First-principles data

According to r2SCAN+rVV10 with HSE06 band edges, hexagonal WN(10-10)/tetragonal InPS4(100) (remark: this method failed a lab check: a barrier's change between two metals on one substrate) has an n-type Schottky barrier of 1.23 eV and a p-type Schottky barrier of 2.24 eV.
According to HSE12s, cobalt aluminum silicide (Co2AlSi2) in No. 164 (+0.75% (10-10) biaxial strain) has an average DOS within approximately ±0.2 eV of the Fermi level of 0.218 states/eV per atom, an E_strained − E_unstrained of 1.887 meV per atom and a mean biaxial stress (tension positive) of 3.384 GPa.
According to r2SCAN, VWPd6 intermetallic in No. 187 has a saturation magnetization of 0.14 T and a DOS spin polarization at EF of 11 %.
At the r2SCAN level, AuZn5 in Cmmm shows an enthalpy of formation of -0.07 eV/atom.
At the r2SCAN+rVV10 level, Tl2YUS4 in P2/m shows a magnitude of the U spin magnetic moment with spin-orbit coupling of 2.30 μ_B.
According to PBEsol+SOC, hafnium vanadium platinum sulfide (HfV2PtS8) in No. 12 has a total magnetic moment per atom of 0.16 μB per atom.
At the r2SCAN+rVV10 level, the (10-12) surface of Ba3TeS2 in P-3m1 (ending in Ba3TeS2 over Ba3TeS2) shows an out-of-plane displacement of outer sulfur atoms (positive away from the slab centre) of -0.13 Å and an out-of-plane displacement of outer tellurium atoms (positive away from the slab centre) of 0.17 Å.
According to r2SCAN, barium gold oxide (Ba4AuO) in No. 88 has an E_above_hull of 99 meV per atom, a cohesive energy per atom of 3.51 eV/atom, a ρ of 5.25 g/cm^3 and a formation enthalpy with spin-orbit coupling of -1.111 eV/atom.
According to PET-OMat-S (machine-learned potential), Pd3NiZn2 intermetallic in No. 65 (remark: without LO-TO splitting) has a highest optical phonon frequency at Γ of 217 cm⁻¹.
According to HSE06, a Ge dopant on a Si site in alpha-quartz SiO2 in No. 154 (remark: shallow levels aren't counted) has a highest stable charge state q_max of 0 e and a lowest stable charge state of -1 e.
According to r2SCAN, lithium oxide (Li2O2) in No. 189 has a largest phonon frequency in the Brillouin zone of 895 cm⁻¹, a mean vibrational frequency of 400 cm⁻¹, a Debye temperature from the first moment of the phonon density of states of 767 K, a maximum phonon gap of 174 cm⁻¹, a zero-point vibrational energy of 74.4 meV per atom and a specific heat at constant volume at 298 K of 1.60 J/g·K.
According to r2SCAN, Y12O12(CN2)4TeSe in No. 10 has a K0 of 123 GPa.
At the HSE06 level, cesium tungsten sulfide (Cs2WS4) in No. 62 shows an optical permittivity ε_opt of 3.71, an index of refraction of 1.93, a birefringence of 0.035, a normal-incidence reflectance below the band gap of 0.100 and an electronic polarisability of 26.2 Å³ per formula unit.
According to DD-RSH-CAM, the neutral H interstitial in lanthanum iron aluminum oxide (La2FeAlO6) in No. 148 (periodic cell with 40 atoms) (remark: not the ground state) has a calculated gap between the highest occupied and lowest unoccupied levels of 2.588 eV, a M_tot per cell of 19 μ_B and a largest local spin magnetic moment μ_spin of 4.366 μ_B.
According to r2SCAN, Zr3TiMn8 intermetallic in No. 1 has a C44 of 66.5 GPa, a C55 of 71.9 GPa, a C66 of 76.4 GPa, a C14 of -2.8 GPa, a C15 of 1.0 GPa and a C16 of 0.5 GPa.
At the LDA level, manganese telluride (MnTe2) in No. 166 shows an average DOS within approximately ±0.2 eV of the Fermi level of 0.757 states/eV per atom, a spin polarisation near the Fermi level of -21.63 % and a largest local spin magnetic moment μ_spin of 2.857 μ_B. Measurements on MnTe2 (cubic, Pa-3) find an ordered moment of 5 μB (for Mn, 4.2 K).